Simulation summary

Calculations on Be$_{2}$Mg$_{2}$Se$_{3}$Te [R3m, rhombohedral] with LDA yield a unit cell volume (hexagonal axes) of 532.7 Å³, a number of formula units Z of 3 and a volume per atom of 22.20 Å³.
With r²SCAN, we obtain for Ag$_{3}$Au$_{2}$Bi$_{2}$ [C2/m, monoclinic] a volume of the unit cell (14 atoms) of 301.8 Å³.
With GGA-PBEsol, we obtain for Ge$_{3}$As$_{4}$ [P6$_{3}$/m, hexagonal] a unit cell volume (Z = 2) of 367.8 Å³ and a volume per atom of 26.27 Å³.
With PET-OMAD-S (machine-learned potential), we obtain for MgZn$_{3}$Se$_{4}$ [P-43m, cubic] a unit-cell volume of 186.3 Å³ and a number of formula units Z of 1.
Calculations on Hf3TiPb2 [Fmm2] with r²SCAN yield a volume of the unit cell of 536.9 Å³ and a number of formula units Z of 4.
Calculations on Ba$_{6}$Sr$_{4}$V$_{6}$O$_{25}$ [P3, trigonal] with r²SCAN yield a conventional cell volume of 688.8 Å³ and a number of formula units Z of 1.
With GGA-PBEsol, we obtain for CsCo$_{2}$S$_{2}$ [I4/mmm, tetragonal] a conventional cell volume (Z = 2) of 187.7 Å³ and a volume per atom of 18.77 Å³.
Calculations on SbGa$_{3}$Al$_{2}$N$_{6}$ [P3m1, trigonal] with r²SCAN yield a cell volume (Z = 1) of 143.4 Å³.
With GGA-PBEsol, we obtain for YSc$_{2}$GaN$_{4}$ [R3m, rhombohedral] a unit cell volume (hexagonal axes, 24 atoms) of 275.2 Å³.
Calculations on sodium iodide [Fm-3m, cubic] with PBEsol, at 300 K with vibrations, on the crystal relaxed again in that yield a unit cell volume (Z = 4) of 273.6 Å³ and a volume per atom of 34.20 Å³.
Calculations on Co$_{2}$Zn [P-3m1, trigonal] with r2SCAN+rVV10 yield a unit-cell volume of 34.20 Å³, a number of atoms in the cell of 3 and a volume per atom of 11.40 Å³.
Calculations on Al$_{2}$CH$_{2}$ [I-4m2, tetragonal] with PET-OMat-S (machine-learned potential) yield a volume of the unit cell (10 atoms) of 127.3 Å³.
With HSE03+SOC, we obtain for ZrTiZnGa [I-4m2, tetragonal] a cell volume V (Z = 2) of 136.6 Å³.
Calculations on AuBiTe [C2/c] with HISS yield a unit cell volume of 709.1 Å³ and a number of formula units Z of 8.
With GGA-PBEsol, we obtain for PdNiGe2 [Pmn21] a cell volume of 116.3 Å³ and a number of formula units Z of 2.
With r²SCAN, we obtain for Ti3CoC4 [Cmmm] a cell volume (Z = 2) of 153.1 Å³ and a volume per atom of 9.570 Å³.